We ran phonons alone in r²SCAN, at 300 K on Ca2PdCu (P21/m) and found that its electron λ_mfp (300 K, r2SCAN) is 21.7 nm.
We ran r²SCAN+D3(BJ) on Zr4S5Se3 (Pm) and found that its lowest optical-branch frequency at the BZ center (negative for an imaginary mode) is 26.53 cm⁻¹.
When BaPb2(CO3)2F2 (R-3m) is calculated with r²SCAN+rVV10, the root-mean-square displacement of Ba along one axis at 0 K is 0.043 Å, the root-mean-square displacement of Pb along one axis at 0 K is 0.035 Å, the root-mean-square displacement of C along one axis at 0 K is 0.054 Å, the root-mean-square displacement of O along one axis at 0 K is 0.064 Å and the root-mean-square displacement of F along one axis at 0 K is 0.075 Å.
When Cs2AgNbSe4 (Fddd) is calculated with the Bethe-Salpeter equation (on r²SCAN's bands), the lowest singlet exciton binding energy from the Bethe–Salpeter equation is 0.970 eV, the energy of the first bright exciton relative to the lowest singlet exciton is 231 meV, the energy spacing from the lowest singlet exciton (S1) to the first nondark one is 151 meV, the total oscillator strength of the lowest bright exciton is 0.11 per nm³, the f_osc (first bright exciton, optimal polarization) is 0.3 per nm³ and the singlet–triplet energy gap ΔEST is 192.2 meV.
When Ta2FeRh (P4/mmm) is calculated with r2SCAN meta-GGA, the absolute value of the spin moment μS at the Fe site (SOC included) is 1.84 μ_B, the absolute value of the spin moment μS at the Rh site (SOC included) is 0.19 μ_B and the total spin moment M_spin with spin–orbit coupling (SOC) is 0.32 μB per formula unit.
We ran DFT (PBEsol) on Ba3Ca5Cd2 (P1) and found that its V/N is 40 Å^3/atom.
When orthorhombic perovskite CaOsO3 is calculated with r2SCAN meta-GGA, the elastic stiffness constant C11 is 317 GPa, the elastic stiffness constant C12 is 133 GPa, the elastic stiffness constant C13 is 202 GPa, the elastic stiffness constant C22 is 340 GPa, the elastic stiffness constant C23 is 107 GPa and the elastic stiffness constant C33 is 267 GPa.
We ran r²SCAN + SOC on MoFe2GaN (P4/mmm) and found that its magneto-crystalline anisotropy energy density K_MCA is 1.69 MJ/m³, its magnetocrystalline energy is 0.31 meV per magnetic atom, its μ₀H_K is 5.3 T, its κ (magnetic hardness) is 1.83, its BH_max limit is 126 kJ/m³ and its spin magnetization μ₀M is 0.80 T.
We ran r2SCAN meta-GGA on Pd3Au2Zn2 (R-3m) and found that its imaginary dielectric function ε2 (interband only) at 0.5 eV is 38, its imaginary dielectric function ε2 (interband only) at 0.75 eV is 51, its imaginary dielectric function ε2 (interband only) at 1 eV is 24, its imaginary dielectric function ε2 (interband only) at 1.25 eV is 18, its imaginary dielectric function ε2 (interband only) at 1.5 eV is 21 and its imaginary dielectric function ε2 (interband only) at 2 eV is 17.
When La5Au2Sb (I4/mcm) is calculated with r2SCAN meta-GGA, the ρλ product along the least favorable axis is 38.2 ×10⁻¹⁶ Ω m² and the current spin polarisation P is -6 %.
When Y4Se5S (C2/m) is calculated with r²SCAN+rVV10 shifted to the HSE06 gap, the static refractive index n(0) is 2.53, the high-frequency relative permittivity is 6.39, the real part of the complex refractive index at 589 nm is 2.75, the birefringence in the long-wavelength limit is 0.119, the optical anisotropy Δn (589 nm) is 0.143 and the direct absorption onset at α = 1 μm⁻¹ is 2.87 eV.
When LaGaO3(110) covered by Zr(0001) is calculated with r²SCAN+rVV10, the shortest distance across the interface is 2.06 Å and the interface dipole is 1.56 eV.
We ran r²SCAN+U on Mn3Al2Si3O12 (Ia-3d) and found that its shear modulus is 95.0 GPa, its modulus of elasticity is 242 GPa, its Poisson's coefficient ν is 0.27, its density is 4.19 g/cm^3, its bulk modulus (K) is 179 GPa and its elastic anisotropy index Aᵁ is 0.00. Experiment gives it a shear modulus of 96.3 GPa (spessartite, garnet, single crystal, 298 K, 95 mol% spessartite), a Poisson's ratio of 0.274 (garnet, 298 K, Hill average from single-crystal constants, resonance), a density of 4.19 g/cm³ (garnet (spessartine), pure synthetic) and a bulk modulus of 171.8 GPa (garnet, 298 K, adiabatic, Hill average from single-crystal constants, resonance).
We ran r2SCAN meta-GGA on PbBeF6 (P21/m) (remark: the crystal is unstable) and found that its energy cost of F2 loss is 1.62 eV per molecule.
We ran DFT (PBEsol) on Mg2Sb2O7 (C2/m) and found that its hole effective mass (harmonic mean over directions) is 4.139 m_0, its GH is 36.91 GPa, its modulus of elasticity (Hill average) is 97.36 GPa, its isotropic Poisson ratio (VRH) is 0.319 and its isotropic aggregate VP is 5.590 km s⁻¹.
When AgCuIn2Se4 (I-4) is calculated with r²SCAN + SOC (remark: The undoped crystal's own electrons and holes change the coefficient by 10 μV/K or more up to 10¹⁸ per cm³ at 300 K, up to 10¹⁹ at 600 K and up to 10²⁰ at 900 K, and the second set's often at heavier doping and lower temperature too. Those values, of which some even have their sign reversed, hang on the gap, and on giving electrons and holes the same relaxation time. r2SCAN usually makes a gap too narrow. HSE06 gives these bands a gap of 0.77 eV), the undoped electrical conductivity over relaxation time at 300 K is 0.12 ×10¹⁸ per Ω m s, the undoped electrical conductivity over relaxation time at 600 K is 0.80 ×10¹⁸ per Ω m s and the undoped electrical conductivity over relaxation time at 900 K is 2.0 ×10¹⁸ per Ω m s.
When SiSe (Cmc21) (temperature: 300, mass of: Se, mass: 127.6) is calculated with Boltzmann equation in r²SCAN+D4, with Se's mass set to 127.6, the off-diagonal share of the phonon thermal conductivity at 300 K from r2SCAN Boltzmann transport with one atomic species assigned a different mass is 0.52 %, the 4-phonon to total scattering rate ratio τ_4ph⁻¹/τ_tot⁻¹ for heat-carrying modes with one element's mass rescaled (phonon BTE, r2SCAN, 300 K) is 14.4 %, the phonon MFP at 50% κL accumulation at 300 K from the r2SCAN BTE with the atomic mass of one element modified is 20.1 nm, the κL along a at 300 K (BTE, r2SCAN, one element's mass modified) is 12.50 W/(m·K), the b-axis lattice thermal conductivity at 300 K (BTE, r2SCAN) with the atomic mass of one element changed is 0.97 W/(m·K) and the c-axis lattice thermal conductivity at 300 K from the Boltzmann transport equation in r2SCAN with the atomic mass of one element altered is 12.47 W/(m·K).
We ran r2SCAN meta-GGA on ScZrNb4Cu3 (Fmmm) and found that its V/N is 17 Å^3/atom.
When CeYC2Br2 (Cm) is calculated with r²SCAN+rVV10, the Drude plasma energy ħΩ_p is 2.51 eV, the rms Fermi velocity ⟨v_F²⟩^(1/2) is 3.77 ×10⁵ m/s, the ρλ is 36.7 ×10⁻¹⁶ Ω m², the lowest Drude plasma frequency is 0.30 eV, the maximum Drude plasma frequency is 3.42 eV and the product of bulk resistivity and mean free path (ρ0λ) along the optimal axis is 21.6 ×10⁻¹⁶ Ω m².
We ran HSEsol on Cs2RbZn3H9 (R-3m) and found that its computed lowest direct band-gap energy E_dir is 1.840 eV.
We ran r2SCAN meta-GGA on Mg2Ni2Sn (Immm) and found that its DOS at the Fermi level is 0.42 per eV per atom.
We ran r2SCAN meta-GGA on K2Cu2GeS4 (P2/c) and found that its Vzz(Cu) is 4.14 ×10²¹ V/m², its copper electric field gradient (EFG) asymmetry parameter is 0.69, its Cu quadrupolar coupling constant CQ (absolute value) is 22.0 MHz, its highest Cu NQR frequency is 11.8 MHz, its Vzz(Ge) is 1.11 ×10²¹ V/m² and its germanium electric field gradient (EFG) asymmetry parameter is 0.94.
When La2Ag3Al (Cm) is calculated with r2SCAN meta-GGA, the average La Bader charge is 1.41 e, the average Ag Bader charge is -1.00 e and the average Al Bader charge is 0.19 e.
We ran r²SCAN+U on Cs2Mn(SO4)F3 (P21/c) and found that its elastic stiffness constant C11 is 58.0 GPa, its elastic stiffness constant C12 is 16.6 GPa, its elastic stiffness constant C13 is 17.1 GPa, its elastic stiffness constant C22 is 41.9 GPa, its elastic stiffness constant C23 is 24.5 GPa and its elastic stiffness constant C33 is 47.1 GPa.